{"compound": "monoclinic C₁₈H₁₂F₂O₆", "space_group": "P2₁/c", "method": "r²SCAN+rVV10", "energy separation ΔE to the next valence band [eV]": 0.00}
{"compound": "rhombohedral InScY₂S₆", "space_group": "R3", "method": "r²SCAN", "energy separation ΔE to the next valence band [eV]": 0.00}
{"compound": "triclinic C₁₂H₁₃NO₃RuSi", "space_group": "P1̄", "method": "r²SCAN+rVV10", "energy separation ΔE to the next valence band [eV]": 0.00}
{"compound": "rock salt ScN", "method": "r²SCAN", "energy separation ΔE to the next valence band [eV]": 0.00}
{"compound": "LaAg3S3", "space_group": "R-3", "method": "r²SCAN", "energy separation ΔE to the next valence band [eV]": 0.00}
{"compound": "rhombohedral SnIn₂SrO₆", "space_group": "R3̄", "method": "r²SCAN", "energy separation ΔE to the next valence band [eV]": 0.00}
{"compound": "C7H6AgF3N2O2", "space_group": "P-1", "method": "r²SCAN+rVV10", "energy separation ΔE to the next valence band [eV]": 0.46}
{"compound": "α-Ge₃N₄", "method": "r²SCAN", "energy separation ΔE to the next valence band [eV]": 0.36}